Simulation summary

Within r2SCAN, YAuIn (11$\bar{2}$1) (space group P$\bar{6}$2m) (terminated by 2 Au over 2 Y) is found to have a work function Φ of 3.60 eV. Within r2SCAN+rVV10, MgCN$_2$ (space group R$\bar{3}$m) is found to have a mean atomic volume of 10.8 A^3/atom.